AsIn2P (space group #115) / GFN1-xTB (tight binding) / unit cell volume 109.0 Å³ / number of formula units Z 1
GeO8Si2Ti (space group #71) / rSCAN / volume of the conventional unit cell 211.6 Å³ / number of formula units Z 2
Ti16Ge8O47Se (space group P1) / HSEsol / unit-cell volume 1380 Å³ / number of formula units Z 1
Hf2Pb3S7 (space group #139) / r²SCAN / volume of the unit cell 594.7 Å³ / number of atoms in the cell 24 / volume per atom 24.78 Å³
BaPRu2Si (space group #107) / mBEEF / cell volume 201.5 Å³ / number of atoms in the cell 10
Pt4Ru2Sc5Zr (space group #139) / SG4 / volume of the conventional unit cell (Z = 2) 408.1 Å³ / volume per atom 17.01 Å³
ZrAuHg4 (space group P6/mmm) / SevenNet-l3i5 (machine-learned potential) / cell volume V (Z = 1) 129.7 Å³
Al3PSb2 (space group I-4m2) / WC / cell volume V 311.1 Å³ / number of formula units Z 2
AlCo2Rh2Ti2Zn (space group #42) / PBEsol / volume of the conventional unit cell (Z = 8) 825.7 Å³
BrCsF2Sn (space group #8) / r2SCAN+rVV10 / unit cell volume (10 atoms) 266.5 Å³
Ge2Mo2Si8W3 (space group #12) / r2SCAN+D3(BJ)+SOC / unit cell volume 405.6 Å³ / number of formula units Z 2 / volume per atom 13.52 Å³
C3Cr2Ta2 (space group #12) / r²SCAN / volume of the conventional unit cell (Z = 2) 154.8 Å³
Al2Fe3Ge (space group #164) / LDA / unit cell volume (Z = 1) 66.25 Å³
Na2HCl (space group R-3m) / MACE-MPA-0 (machine-learned potential) / unit-cell volume (hexagonal axes, Z = 3) 221.3 Å³
CaGa2In2 (space group #164) / PET-OMAD-S (machine-learned potential) / unit-cell volume (Z = 1) 122.6 Å³ / volume per atom 24.52 Å³
Cr4Mo (space group #166) / PBEsol / unit cell volume (hexagonal axes, 15 atoms) 180.7 Å³
CaAuZn2Sn (space group I4mm) / PBEsol / volume of the unit cell 209.4 Å³ / number of atoms in the cell 10
As2In5Sb3 (space group #5) / PBEsol / unit cell volume 638.2 Å³ / number of formula units Z 2
C8La (space group #191) / MS2 / unit cell volume (Z = 1) 101.1 Å³
Al4CuIr2 (space group #166) / PBEsol / volume of the unit cell (hexagonal axes) 305.7 Å³ / number of formula units Z 3 / volume per atom 14.56 Å³
perovskite O3PrSc / rev-vdW-DF2 / unit cell volume (20 atoms) 262.4 Å³
BaCu2Sb2Sr (space group #44) / HISS / volume of the conventional unit cell 669.0 Å³ / number of formula units Z 4
Ca5P8 (space group #12) / r²SCAN / unit cell volume 585.0 Å³ / number of atoms in the cell 26
Sc4BiTe3 (space group Cmmm) / PBEsol / unit cell volume 398.6 Å³ / number of formula units Z 2
Ir3Ti4 (space group #148) / r²SCAN / volume of the unit cell (hexagonal axes) 625.1 Å³ / number of atoms in the cell 42
AlPtSc (space group #62) / r²SCAN / unit cell volume (12 atoms) 209.6 Å³
Bi2Ge2O7 (space group #12) / HSE06 / unit cell volume 328.8 Å³ / number of formula units Z 2
CuMgPdY (space group #216) / PET-OMAD-S (machine-learned potential) / volume of the conventional unit cell 290.7 Å³ / number of atoms in the cell 16
InB2N3 (space group P3m1) / PBEsol / volume of the unit cell 103.9 Å³ / number of formula units Z 2 / volume per atom 8.655 Å³
CaCu2NSi2 (space group #139) / r²SCAN / unit cell volume 176.0 Å³ / number of formula units Z 2
TmHfN2 (space group P63/mmc) / r²SCAN / unit cell volume (Z = 2) 99.76 Å³ / volume per atom 12.47 Å³
MgO6Ta2 (space group #31) / PBEsol / unit cell volume 212.1 Å³ / number of formula units Z 2